Q: What does r²SCAN+rVV10 with HSE06 band edges give for an orthorhombic Sr2Si (010)/trigonal BaMg2Bi2 (0001) junction?
A: The CBO (film − the substrate) is 0.15 eV.